With Boltzmann transport with scattering in proportion to the density of states (r²SCAN's bands fitted to HSE06's, with spin-orbit coupling), we obtain for As3Ge (R-3m, rhombohedral) (temperature: 300, bands: hse06) a Seebeck coefficient α (no doping, 300 K, 1/τ ∝ DOS) of 30 uV/K.